{"compound": "Pd2ZrTe2", "space_group": "I-42d, tetragonal", "method": "r²SCAN+rVV10", "formation energy [eV atom⁻¹]": -0.75}
{"compound": "BaSm3Fe4O11", "space_group": "Pm, monoclinic", "method": "HSE", "formation energy [eV atom⁻¹]": -2.53}